Computed values

* orthorhombic ordered CdSe0.75S0.25 (Pmn2_1, orthorhombic), interstitial S (S_i): DFT-HSE06 charge-state transition level (2+/1+) referenced to the VBM 0.08 eV, charge-state transition level (2+/1+) under the CBM 1.65 eV, charge-state transition level (1+/0) referenced to the VBM 0.39 eV, charge-state transition level (1+/0) under the CBM 1.33 eV
* rock-salt BaTe, substitutional Na on the Ba site (Na_Ba): DFT-HSE06 (remark: further charges may be stable) charge-state transition level (1+/1-) referenced to the VBM 0.12 eV, charge-state transition level (1+/1-) under the CBM 2.18 eV
* orthorhombic La3GaO6 (Cmc2_1, orthorhombic), antisite La on the Ga sublattice (La_Ga): DD-RSH-CAM charge-state transition level (1+/0) referenced to the VBM 1.74 eV, charge-state transition level (1+/0) under the CBM 5.00 eV, charge-state transition level (0/2-) referenced to the VBM 5.61 eV, charge-state transition level (0/2-) under the CBM 1.13 eV, charge-state transition level (2-/4-) referenced to the VBM 5.78 eV, charge-state transition level (2-/4-) under the CBM 0.96 eV
* monoclinic Sr3W2O9 (C2/c, monoclinic), substitutional vanadium on the W site: r2SCAN with HSE06 band edges (remark: further charges may be stable) charge-state transition level (3+/2+) referenced to the VBM 0.66 eV, charge-state transition level (3+/2+) under the CBM 3.64 eV, charge-state transition level (2+/1+) referenced to the VBM 0.96 eV, charge-state transition level (2+/1+) under the CBM 3.34 eV, charge-state transition level (1+/1-) referenced to the VBM 1.19 eV, charge-state transition level (1+/1-) under the CBM 3.10 eV